{"formula": "trigonal KAg2FeV2O8", "sg": "P-3, No. 147", "xc": "r2SCAN+U and HSE06", "highest polar longitudinal optical phonon frequency [cm^-1]": 982}
{"formula": "tetragonal MnFe2F8", "sg": "I-42m, No. 121", "xc": "r2SCAN+U and HSE06", "highest polar longitudinal optical phonon frequency [cm^-1]": 634}
{"formula": "monoclinic MgGeSe3", "sg": "P2_1/m, No. 11", "xc": "r2SCAN and r2SCAN+rVV10", "remark": "has imaginary modes", "highest polar longitudinal optical phonon frequency [cm^-1]": 343}